Formula & Space group & Case & Functional & Remark & Result \\
\hline
alpha-N$_4$Si$_3$ & - & N-site B, site 2a at 0 0 0.29 & HSE06 & - & ZPL energy for hole capture by the -1 charge state 4.03 eV; Franck-Condon shift d$_{FC}$ for capture of a hole by a center of charge -1 1.36 eV; average phonon energy for hole capture in charge state -1 67 meV; lower-bound estimate of the Huang–Rhys parameter S for hole trapping in charge state -1 20.4; classical barrier ΔE$_b$ for non-radiative hole capture in the -1 charge state 1.30 eV; luminescence band maximum for radiative capture of a hole by the defect with charge -1 2.67 eV \\
rhombohedral B$_2$Ba$_2$MgO$_6$ & R$\bar{3}$m, #166 & B-site Si & r²SCAN with HSE06 band edges & - & ZPL energy for hole capture by the 0 charge state 3.33 eV; Franck-Condon shift d$_{FC}$ for capture of a hole by a center of charge 0 1.73 eV; average phonon energy for hole capture in charge state 0 77 meV; lower-bound estimate of the Huang–Rhys parameter S for hole trapping in charge state 0 22.4; luminescence band maximum for radiative capture of a hole by the defect with charge 0 1.59 eV \\
orthorhombic Cl$_9$Cs$_5$Nb$_2$S$_4$ & Immm, #71 & Cl vacancy, site 8l at 0 0.25 0.13 & r²SCAN+rVV10 with HSE06 band edges & - & ZPL energy for hole capture by the -1 charge state 1.40 eV; classical barrier ΔE$_b$ for non-radiative hole capture in the -1 charge state 0.05 eV \\
ceria (CeO2) & Fm-3m & interstitial Mo & DD-RSH-CAM & - & E$_{ZPL}$ (electron capture, initial charge +3) 2.53 eV; reorganization energy for electron capture by the q = +3 defect 0.51 eV; average phonon energy ⟨ħω⟩ for electron trapping at a defect of charge +3 54 meV; lower bound on the Huang–Rhys factor S for electron capture in charge state +3 9.4; configuration-coordinate crossing-point barrier for electron capture by the +3 charge state 1.98 eV; vertical emission energy for radiative electron capture by the +3 state 2.02 eV \\
monoclinic Ag$_2$MgSSe$_3$Si & Cm, #8 & Ag-site Er & r²SCAN with HSE06 band edges & further charges may be stable & ZPL energy for hole capture by the 0 charge state 1.00 eV; Franck-Condon shift d$_{FC}$ for capture of a hole by a center of charge 0 0.65 eV; average phonon energy for hole capture in charge state 0 18 meV; classical barrier ΔE$_b$ for non-radiative hole capture in the 0 charge state 0.04 eV \\
triclinic WO3 & P-1 & interstitial O & r²SCAN with HSE06 band edges & - & ZPL energy for hole capture by the +1 charge state 1.56 eV; Franck-Condon shift d$_{FC}$ for capture of a hole by a center of charge +1 1.76 eV \\
columbite-type MgNb$_2$O$_6$ & - & interstitial O & r²SCAN with HSE06 band edges & - & E$_{ZPL}$ (electron capture, initial charge +1) 3.68 eV; reorganization energy for electron capture by the q = +1 defect 1.23 eV; average phonon energy ⟨ħω⟩ for electron trapping at a defect of charge +1 72 meV; lower bound on the Huang–Rhys factor S for electron capture in charge state +1 17.1; configuration-coordinate crossing-point barrier for electron capture by the +1 charge state 1.23 eV; vertical emission energy for radiative electron capture by the +1 state 2.45 eV \\
monoclinic O$_2$Zr & P2$_1$/c, #14 & Zr-site Sm & r²SCAN with HSE06 band edges & - & E$_{ZPL}$ (electron capture, initial charge 0) 4.45 eV; reorganization energy for electron capture by the q = 0 defect 1.26 eV; average phonon energy ⟨ħω⟩ for electron trapping at a defect of charge 0 65 meV; lower bound on the Huang–Rhys factor S for electron capture in charge state 0 19.3; configuration-coordinate crossing-point barrier for electron capture by the 0 charge state 2.02 eV; vertical emission energy for radiative electron capture by the 0 state 3.19 eV \\
monoclinic BNa$_3$P$_2$ & P2$_1$/c, #14 & B-site Be & r²SCAN with HSE06 band edges & further charges may be stable & E$_{ZPL}$ (electron capture, initial charge 0) 1.88 eV; reorganization energy for electron capture by the q = 0 defect 0.37 eV; average phonon energy ⟨ħω⟩ for electron trapping at a defect of charge 0 31 meV; lower bound on the Huang–Rhys factor S for electron capture in charge state 0 12.2; configuration-coordinate crossing-point barrier for electron capture by the 0 charge state 1.52 eV; vertical emission energy for radiative electron capture by the 0 state 1.51 eV \\
ScInF4 & C2/c & In vacancy & r²SCAN with HSE06 band edges & - & E$_{ZPL}$ (electron capture, initial charge 0) 2.52 eV; reorganization energy for electron capture by the q = 0 defect 1.29 eV; average phonon energy ⟨ħω⟩ for electron trapping at a defect of charge 0 38 meV; configuration-coordinate crossing-point barrier for electron capture by the 0 charge state 0.29 eV; vertical emission energy for radiative electron capture by the 0 state 1.23 eV; emission FWHM at 300 K for electron capture in charge state 0 0.66 eV \\
ScAlTeO6 & P-31c & Ce on Sc's site & r²SCAN with HSE06 band edges & - & ZPL energy for hole capture by the 0 charge state 3.34 eV; Franck-Condon shift d$_{FC}$ for capture of a hole by a center of charge 0 0.85 eV; average phonon energy for hole capture in charge state 0 83 meV; lower-bound estimate of the Huang–Rhys parameter S for hole trapping in charge state 0 10.2; classical barrier ΔE$_b$ for non-radiative hole capture in the 0 charge state 1.84 eV; luminescence band maximum for radiative capture of a hole by the defect with charge 0 2.49 eV \\
SnGeO4 & Cmmm & Al on Sn's site & r²SCAN with HSE06 band edges & further charges may be stable & E$_{ZPL}$ (electron capture, initial charge 0) 1.91 eV; reorganization energy for electron capture by the q = 0 defect 1.17 eV; average phonon energy ⟨ħω⟩ for electron trapping at a defect of charge 0 60 meV; lower bound on the Huang–Rhys factor S for electron capture in charge state 0 19.6; configuration-coordinate crossing-point barrier for electron capture by the 0 charge state 0.12 eV; vertical emission energy for radiative electron capture by the 0 state 0.74 eV \\
CaGe2O5 & P-1 & interstitial O & r²SCAN with HSE06 band edges & further charges may be stable & ZPL energy for hole capture by the -1 charge state 2.77 eV; classical barrier ΔE$_b$ for non-radiative hole capture in the -1 charge state 0.04 eV \\
orthorhombic Cs$_2$Te$_3$ & Cmc2$_1$, #36 & Te-site F, site 8b at 0.25 0.33 0.85 & r²SCAN+rVV10 with HSE06 band edges & - & E$_{ZPL}$ (electron capture, initial charge +1) 0.62 eV; reorganization energy for electron capture by the q = +1 defect 0.25 eV; average phonon energy ⟨ħω⟩ for electron trapping at a defect of charge +1 9 meV; lower bound on the Huang–Rhys factor S for electron capture in charge state +1 29.1; configuration-coordinate crossing-point barrier for electron capture by the +1 charge state 0.13 eV; vertical emission energy for radiative electron capture by the +1 state 0.37 eV \\
rhombohedral Al$_4$B$_6$O$_{15}$ & R3, #146 & Al-site Ho, site 9b at 0.02 0.77 0.06 & r²SCAN with HSE06 band edges & - & E$_{ZPL}$ (electron capture, initial charge +1) 6.53 eV; reorganization energy for electron capture by the q = +1 defect 1.47 eV; average phonon energy ⟨ħω⟩ for electron trapping at a defect of charge +1 105 meV; lower bound on the Huang–Rhys factor S for electron capture in charge state +1 14.0; configuration-coordinate crossing-point barrier for electron capture by the +1 charge state 4.37 eV; vertical emission energy for radiative electron capture by the +1 state 5.06 eV \\
KTP-type GeKO$_5$P & - & K vacancy, site 4a at 0.11 0.19 0 & r²SCAN with HSE06 band edges & further charges may be stable & E$_{ZPL}$ (electron capture, initial charge 0) 3.84 eV; reorganization energy for electron capture by the q = 0 defect 1.41 eV; average phonon energy ⟨ħω⟩ for electron trapping at a defect of charge 0 69 meV; lower bound on the Huang–Rhys factor S for electron capture in charge state 0 20.5; configuration-coordinate crossing-point barrier for electron capture by the 0 charge state 1.04 eV; vertical emission energy for radiative electron capture by the 0 state 2.43 eV \\
orthorhombic Ag$_2$HgS$_4$Si & Pmn2$_1$, #31 & S on the Si site & r²SCAN with HSE06 band edges & - & E$_{ZPL}$ (electron capture, initial charge +1) 1.00 eV; reorganization energy for electron capture by the q = +1 defect 0.28 eV; average phonon energy ⟨ħω⟩ for electron trapping at a defect of charge +1 29 meV; configuration-coordinate crossing-point barrier for electron capture by the +1 charge state 0.45 eV; vertical emission energy for radiative electron capture by the +1 state 0.72 eV; emission FWHM at 300 K for electron capture in charge state +1 0.30 eV \\
tetragonal Al$_2$MoO$_6$ & P4$_2$/mnm, #136 & O-site N, site 8j at 0.3 0.3 0.33 & r²SCAN with HSE06 band edges & - & E$_{ZPL}$ (electron capture, initial charge 0) 1.18 eV; reorganization energy for electron capture by the q = 0 defect 1.23 eV; average phonon energy ⟨ħω⟩ for electron trapping at a defect of charge 0 70 meV; lower bound on the Huang–Rhys factor S for electron capture in charge state 0 17.7; configuration-coordinate crossing-point barrier for electron capture by the 0 charge state 0.00 eV \\
α-quartz-type AsGaO$_4$ & P3$_1$21, #152 & Ga on the As site & r²SCAN with HSE06 band edges & - & ZPL energy for hole capture by the -2 charge state 3.25 eV; Franck-Condon shift d$_{FC}$ for capture of a hole by a center of charge -2 0.82 eV; average phonon energy for hole capture in charge state -2 44 meV; lower-bound estimate of the Huang–Rhys parameter S for hole trapping in charge state -2 18.8; classical barrier ΔE$_b$ for non-radiative hole capture in the -2 charge state 1.80 eV; luminescence band maximum for radiative capture of a hole by the defect with charge -2 2.43 eV \\
monoclinic Ba$_2$F$_6$OTi & Cc, #9 & F-site S, site 4a at 0.06 0.41 0.18 & r²SCAN with HSE06 band edges & further charges may be stable & ZPL energy for hole capture by the -1 charge state 3.25 eV; Franck-Condon shift d$_{FC}$ for capture of a hole by a center of charge -1 1.26 eV; average phonon energy for hole capture in charge state -1 54 meV; lower-bound estimate of the Huang–Rhys parameter S for hole trapping in charge state -1 23.3; classical barrier ΔE$_b$ for non-radiative hole capture in the -1 charge state 0.79 eV; luminescence band maximum for radiative capture of a hole by the defect with charge -1 1.99 eV \\
cubic N$_2$O$_6$Sr & Pa$\bar{3}$, #205 & O-site F & r²SCAN with HSE06 band edges & - & E$_{ZPL}$ (electron capture, initial charge 0) 2.27 eV; reorganization energy for electron capture by the q = 0 defect 1.23 eV; average phonon energy ⟨ħω⟩ for electron trapping at a defect of charge 0 101 meV; configuration-coordinate crossing-point barrier for electron capture by the 0 charge state 0.22 eV; vertical emission energy for radiative electron capture by the 0 state 1.04 eV; emission FWHM at 300 K for electron capture in charge state 0 0.85 eV \\
orthorhombic N$_5$Si$_3$Y & P2$_1$2$_1$2$_1$, #19 & N-site C, site 4a at 0.23 0.15 0.98 & r²SCAN with HSE06 band edges & - & E$_{ZPL}$ (electron capture, initial charge 0) 3.39 eV; reorganization energy for electron capture by the q = 0 defect 1.11 eV; average phonon energy ⟨ħω⟩ for electron trapping at a defect of charge 0 73 meV; lower bound on the Huang–Rhys factor S for electron capture in charge state 0 15.1; configuration-coordinate crossing-point barrier for electron capture by the 0 charge state 1.18 eV; vertical emission energy for radiative electron capture by the 0 state 2.29 eV \\
monoclinic AsFeS & P2$_1$/c, #14 & As vacancy & r²SCAN with HSE06 band edges & further charges may be stable & ZPL energy for hole capture by the -1 charge state 0.73 eV; Franck-Condon shift d$_{FC}$ for capture of a hole by a center of charge -1 0.23 eV; luminescence band maximum for radiative capture of a hole by the defect with charge -1 0.49 eV \\
double perovskite La$_2$MgO$_6$Pt & - & Pt on the Mg site & r²SCAN with HSE06 band edges & - & E$_{ZPL}$ (electron capture, initial charge +2) 2.02 eV; reorganization energy for electron capture by the q = +2 defect 0.53 eV; average phonon energy ⟨ħω⟩ for electron trapping at a defect of charge +2 50 meV; lower bound on the Huang–Rhys factor S for electron capture in charge state +2 10.5; vertical emission energy for radiative electron capture by the +2 state 1.49 eV \\